DFT results

Crystal	Symmetry	Method	Result
CaMg11Zn	C2/m	r²SCAN	unit cell volume 604.2 Å³; number of formula units Z 2; volume per atom 23.24 Å³
Ti₄Sb₂S₁₁	P3, no. 143	r²SCAN+rVV10	unit cell volume 405.3 Å³; number of formula units Z 1; volume per atom 23.84 Å³
Mg₃NiO₄	Pm3̄m, no. 221	r²SCAN+U+rVV10	unit cell volume 73.60 Å³; number of atoms in the cell 8; volume per atom 9.200 Å³
W₃VGeSi₇	Cm, no. 8	GGA-PBEsol	unit cell volume (Z = 2) 321.0 Å³; volume per atom 13.38 Å³
Al₂Am₆SiS₁₄	P3, no. 143	r²SCAN	unit cell volume (23 atoms) 507.2 Å³; volume per atom 22.05 Å³
SnGe	Imm2, no. 44	GFN1-xTB (tight binding)	unit cell volume 570.7 Å³; number of formula units Z 10; volume per atom 28.54 Å³
LaGeSi	Cmcm, no. 63	GGA-PBE	unit cell volume 291.7 Å³; number of formula units Z 4; volume per atom 24.31 Å³
Sc₃B₅O₁₂	Pmna, no. 53	r²SCAN	unit cell volume 673.6 Å³; number of atoms in the cell 80
SnSiGe2	P-4m2	LDA	unit cell volume 96.24 Å³; number of formula units Z 1
BaZn₂	Imma, no. 74	GGA-PBEsol	unit cell volume 292.6 Å³; number of formula units Z 4
PdAgAl₄	P4/mmm, no. 123	GGA-PBE	unit cell volume 111.2 Å³; number of formula units Z 1; volume per atom 18.54 Å³
Pb₂SnTi₃O₉	P3̄m1, no. 164	r²SCAN+rVV10	unit cell volume 180.4 Å³; number of atoms in the cell 15